{"compound": "Y5Sn3P", "space_group": "P63/mcm", "method": "DFT-r2SCAN", "calculated E_g (with SOC) [eV]": 0.00}
{"compound": "LuGa₃₂Al₁₅O₇₂", "space_group": "P3", "method": "DFT-HSE06", "calculated E_g (with SOC) [eV]": 5.45}
{"compound": "Ge₀.₆₁₉Ti₀.₃₈₁O₂", "space_group": "P4₂/mnm", "system": "chemically disordered alloy", "method": "DFT-HSE06", "calculated E_g (with SOC) [eV]": 3.49}